Calculated properties

CaIr2Al4 (space group Pnma) by r²SCAN -> zz component of the Ca electric-field-gradient tensor in its principal axis system 2.24 ×10²¹ V/m², EFG asymmetry parameter η at the Ca site 0.10, unsigned quadrupole coupling constant (QCC) of Ca 2.21 MHz, highest ν$_{NQR}$(Ca) 0.472 MHz
PbBa$_2$Te$_3$ (space group Immm, orthorhombic) by r2SCAN+rVV10 -> zz component of the Ba electric-field-gradient tensor in its principal axis system -1.74 ×10²¹ V/m², EFG asymmetry parameter η at the Ba site 0.51, unsigned quadrupole coupling constant (QCC) of Ba 9.94 MHz, highest ν$_{NQR}$(Ba) 5.18 MHz, zz component of the Pb electric-field-gradient tensor in its principal axis system 7.66 ×10²¹ V/m², EFG asymmetry parameter η at the Pb site 0.30
NpSbSe$_4$ (space group C2/m, monoclinic) by r2SCAN+rVV10 -> zz component of the Sb electric-field-gradient tensor in its principal axis system 3.61 ×10²¹ V/m², EFG asymmetry parameter η at the Sb site 0.77, unsigned quadrupole coupling constant (QCC) of Sb 47.4 MHz, highest ν$_{NQR}$(Sb) 13.0 MHz
V$_3$Ga$_2$O$_8$ (space group C2/c, monoclinic) by r2SCAN+U -> zz component of the Ga electric-field-gradient tensor in its principal axis system -3.53 ×10²¹ V/m², EFG asymmetry parameter η at the Ga site 0.26, unsigned quadrupole coupling constant (QCC) of Ga 14.6 MHz, highest ν$_{NQR}$(Ga) 7.38 MHz